Calculated properties

Calculations on B3Ca4NaO9 in Ama2, no. 40 with r²SCAN yield a computed electronic band gap of 4.7 eV.
With GW (G0W0@PBE), we obtain for CsSnAs in P63mc (remark: doubtful: the step to a band edge, which was taken from another method's bands, may not hold here) a computed min. direct gap of 0.402 eV.
With HSE, we obtain for KS3Ta in P21/m, no. 11 a computed direct band gap of 1.47 eV.
Calculations on LiWO3(OH)·H2O in P21, no. 4 with HSE yield a computed direct band gap of 3.93 eV.
Calculations on HgIn5Ni6 in Pmm2, no. 25 with r2SCAN+rVV10 yield an average volume per atom of 17 Å³ per atom.
Calculations on tetragonal BaO2 in I4/mmm, no. 139 (pressurized to 5 GPa) with GGA-PBEsol yield a hole effective mass mh* harmonically averaged over directions of 2.588 mₑ.
Calculations on zinc-blende InSb (-1.5% equibiaxial strain in (001)) with GGA-PBEsol yield a lowest zone-centre optic mode frequency (negative when imaginary) of 177.8 1/cm.
With GGA-PBE, we obtain for Al2LuO6Y in P21/m, no. 11 an average volume per atom of 10 Å³ per atom.